At the Boltzmann equation in the hybrid HSE06, with Pb's mass set to 40 level, PbVO3 in No. 99 (temperature: 300, grain: 50, mass of: Pb, mass: 40.0) shows a HSE06-BTE average phonon linewidth normalized by frequency at room temperature with mass substitution on one element of 1.68 %, a relative coherence contribution to the lattice thermal conductivity at room temperature (BTE, HSE06, mass of one element modified) of 1.51 %, a proportion of heat-carrying phonon scattering due to 4-phonon interactions at room temperature (Peierls-Boltzmann equation, HSE06 hybrid functional, one element assigned a different mass) of 7.2 % and a Λ_50% of κ_L accumulation (300 K, BTE, HSE06, one element's mass changed) of 36.6 nm. At the r²SCAN+rVV10 with HSE06 band edges level, Pm-3m K3AuO(110) on Fdd2 Au2O3(010) shows a band offset VBM(K3AuO) − VBM(Au2O3) of 0.40 eV and a band offset CBM(K3AuO) − CBM(Au2O3) of -0.69 eV. According to r²SCAN, KGeClF2 in No. 11 has a computed electronic band gap of 4.08 eV. At the r²SCAN level, the (0001) surface plane of Ni3N (trinickel nitride) in No. 182 (terminated by 3 Ni, with N beneath) shows a work function Φ of 5.21 eV. At the r²SCAN+rVV10 level, orthorhombic BiSbSe3 shows an E_hull of 5 meV per atom, a cohesive energy of 3.05 eV atom⁻¹, a ρ_calc of 6.73 g/cm3 and a formation enthalpy with spin-orbit coupling of -0.303 eV atom⁻¹. According to r²SCAN, PbSn2 in No. 12 has a bulk elastic modulus of 37 GPa. At the r²SCAN+rVV10 level, BaSe (100) on BaS (100) shows a work of separation W_sep of 0.887 J/m2, a shortest interatomic distance across the interface of 3.23 Å and a dipole-induced potential shift at the interface of 0.408 eV. At the LDA level, ZrTi2NbN4 in No. 160 shows a computed electronic band gap of 0.00 eV.